First-principles data

At the r2SCAN meta-GGA level, Ag₅AuZn₂ [Pbam, No. 55] shows an interband ε2 at 0.5 eV of 123, an interband ε2 at 0.75 eV of 40, an interband ε2 at 1 eV of 17, an interband ε2 at 1.25 eV of 8.5, an interband ε2 at 1.5 eV of 5.0 and an interband ε2 at 2 eV of 3.6. According to DFT-LDA, HgZn₅S₄Te₂ [R3, No. 146] (strained +3% in shear between [112̄0] and [0001]) has an E(ε) − E(0) of 1.239 meV per atom and a shear stress of 0.596 GPa. At the r2SCAN+rVV10 level, Tl₄La₃NpS₈ [R3̄m, No. 166] shows a maximum integrated spin magnetization within an atomic sphere of 3.62 μB. According to r2SCAN with spin–orbit coupling, n-type carriers in Ag₂In₂SiSe₆ [Cc, No. 9] has a thermopower S with 1e+18 carriers/cm³ at 900 K of -407 μV/K, a thermopower S with 1e+19 carriers/cm³ at 900 K of -226 μV/K and a thermopower S with 1e+20 carriers/cm³ at 900 K of -84 μV/K. At the HSE06 hybrid DFT level, Na₃TiF₈ [Cmcm, No. 63] shows a calculated electronic band gap of 4.38 eV. At the DFT (PBEsol) level, rock-salt SnSe (110) (14.7 Å thick) shows a mean nearest-neighbor separation of 2.862 Å, a vertical distance between the film's topmost and bottommost nuclei of 12.37 Å and a smallest interatomic separation of 2.808 Å. According to DFT (PBEsol), Rb5CuSb2 [R-3m] has a bulk elastic modulus of 15 GPa. According to r2SCAN meta-GGA, AgSn₅ [Cmmm, No. 65] has a Re(ε) at 633 nm of -35 and a dielectric loss factor ε″ at 633 nm wavelength of 28. According to r2SCAN meta-GGA, TlBiP₂S₇ [P2₁/c, No. 14] has a per-atom electron population of the occupied P(3p) states of 2.8, a per-atom electron population of the occupied S(3p) states of 4.5 and an occupied S 3p band centre relative to the VBM of -2.30 eV. At the r2SCAN meta-GGA level, Hf₄MoIn₃ [P4/mmm, No. 123] shows a L* (CIELAB colour) of 78, an a* value of 2, a CIELAB b* of 2 and a C* value in CIELAB color space of 3. At the r2SCAN meta-GGA level, Pd₆ZnSi [I4/mmm, No. 139] shows an interband ε2 at 0.5 eV of 47, an interband ε2 at 0.75 eV of 29, an interband ε2 at 1 eV of 26, an interband ε2 at 1.25 eV of 20, an interband ε2 at 1.5 eV of 18 and an interband ε2 at 2 eV of 15. According to r2SCAN meta-GGA, the interface between HfO₂ and SiGe₃ (remark: a learned potential made the glass; this method failed its lab check) has a dielectric film density of 8.912 g cm⁻³ and an electronic dielectric constant of the gate insulator of 4.128.